Simulation summary

B2SeS2 in C2 | r2SCAN+rVV10 | unit cell volume: 543.9 Å³ | number of formula units Z: 6
BeSe in P4/nmm | HSE06+D3 | unit cell volume: 74.63 Å³ | number of atoms in the cell: 4
Ge5Si9 in Imm2 | GFN1-xTB (tight binding) | volume of the unit cell (Z = 2): 636.2 Å³
Ta3Mo5 in R32 | TM | conventional cell volume (hexagonal axes): 399.8 Å³ | number of atoms in the cell: 24
Nb₄SO₇ in R3 | DFT-PBEsol | cell volume (hexagonal axes): 401.1 Å³ | number of atoms in the cell: 36
Fe₂As₂O₇·2H₂O in P2₁/c | r2SCAN+U | volume of the unit cell: 728.3 Å³ | number of formula units Z: 4
Sc3MgCu8 in P3m1 | DFT-r2SCAN | volume of the conventional unit cell (12 atoms): 174.4 Å³
Pb₄Sn₄S₂TeSe₅ in Pm | DFT-r2SCAN | unit cell volume: 458.8 Å³ | number of formula units Z: 1